{"compound": "FeNb2", "space_group": "I4/mmm", "method": "r2SCAN", "cell volume V [Å³]": 96.12, "number of atoms in the cell": 6}
{"compound": "Ba5O15Ta4", "space_group": "P-3m1", "method": "HSE06", "cell volume V (Z = 1) [Å³]": 344.4, "volume per atom [Å³]": 14.35}
{"compound": "Bi3InTe6", "space_group": "P-3m1", "method": "r2SCAN+rVV10", "cell volume V (Z = 1) [Å³]": 331.9}
{"compound": "CaCuSbSe3", "space_group": "P21/m", "method": "r2SCAN", "cell volume V (Z = 2) [Å³]": 291.7}
{"compound": "Hf2In3Mg", "space_group": "P4/mmm", "method": "r2SCAN", "cell volume V [Å³]": 129.6, "number of formula units Z": 1, "volume per atom [Å³]": 21.59}
{"compound": "NaScTiO4", "space_group": "Pnma", "method": "r2SCAN+rVV10", "cell volume V [Å³]": 308.3, "number of formula units Z": 4}
{"compound": "SrPdH3", "space_group": "Pm-3m", "method": "PBE", "cell volume V [Å³]": 56.90, "number of atoms in the cell": 5, "volume per atom [Å³]": 11.38}
{"compound": "Hg17La2", "space_group": "R-3m", "method": "r2SCAN", "cell volume V (hexagonal axes) [Å³]": 1489, "number of atoms in the cell": 57, "volume per atom [Å³]": 26.12}
{"compound": "Al3CoPt2", "space_group": "P4/mmm", "method": "PBEsol", "cell volume V [Å³]": 79.57, "number of formula units Z": 1}
{"compound": "AlCuPt2", "space_group": "I4/mmm", "method": "PBEsol", "cell volume V [Å³]": 109.0, "number of formula units Z": 2}
{"compound": "HfN3TiW", "space_group": "I4mm", "method": "MACE-MPA-0 (machine-learned potential)", "cell volume V (12 atoms) [Å³]": 129.3}
{"compound": "GeSc2SeTe3", "space_group": "Imm2", "method": "PET-MAD-S 1.6 (machine-learned potential)", "cell volume V (Z = 2) [Å³]": 400.2}